Cu$_{2}$HfS$_{3}$ (P31m, No. 157) was studied in DFT (PBE), where its volume of the conventional unit cell equals 218.4 Å³ and its number of formula units Z equals 2.

2H-Ge was studied in DFT (PBE), where its cell volume V (4 atoms) equals 96.57 Å³.

Within r²SCAN+rVV10, β-SeO$_{2}$ is found to have a unit-cell volume (Z = 4) of 167.2 Å³.

CoNiAl$_{6}$ (P$\bar{6}$m2, No. 187) was studied in MACE-MPA-0 (machine-learned potential), where its cell volume equals 112.1 Å³ and its number of atoms in the cell equals 8.

Fe(SCN)2 (C2/m) was studied in r²SCAN+rVV10, where its volume of the unit cell equals 229.7 Å³ and its number of formula units Z equals 2.

Within DFT (PBEsol), Na$_{2}$BaMnP$_{2}$O$_{8}$ (P$\bar{3}$m1, No. 164) is found to have a unit cell volume (14 atoms) of 176.5 Å³.

Within PET-OMat-S (machine-learned potential), MnZn (Pm-3m) is found to have a cell volume of 27.22 Å³ and a number of formula units Z of 1.

Zr$_{3}$TiO$_{8}$ (Pmm2, No. 25) was studied in SevenNet-l3i5 (machine-learned potential), where its conventional cell volume equals 137.7 Å³, its number of formula units Z equals 1 and its volume per atom equals 11.47 Å³.

Within r2SCAN meta-GGA, Ca$_{4}$Mg$_{2}$SbAsBi$_{2}$ (Cm, No. 8) is found to have a unit cell volume of 584.0 Å³ and a number of formula units Z of 2.

α-Cr was studied in r2SCAN meta-GGA (remark: doubtful), where its cell volume V equals 22.40 Å³ and its number of atoms in the cell equals 2.

Within SevenNet-l3i5 (machine-learned potential), Li$_{2}$TaNbO$_{6}$ (Pmm2, No. 25) is found to have a unit cell volume of 127.6 Å³ and a number of formula units Z of 1.

Within PET-OMat-S (machine-learned potential), Mo3MnAl2C2 (P3m1) is found to have a unit cell volume of 102.4 Å³ and a number of formula units Z of 1.

YPd$_{7}$Zn$_{5}$ (Imm2, No. 44) was studied in r2SCAN meta-GGA, where its volume of the unit cell (Z = 2) equals 398.1 Å³.

RuAl3Co2 (P3m1) was studied in DFT (PBEsol), where its conventional cell volume (Z = 1) equals 79.98 Å³ and its volume per atom equals 13.33 Å³.

Within DFT (PBE), ST12 Si is found to have a unit-cell volume of 220.0 Å³ and a number of atoms in the cell of 12.

Within MACE-MPA-0 (machine-learned potential), Be$_{3}$Mn (Pm$\bar{3}$m, No. 221) is found to have a cell volume V of 33.15 Å³ and a number of atoms in the cell of 4.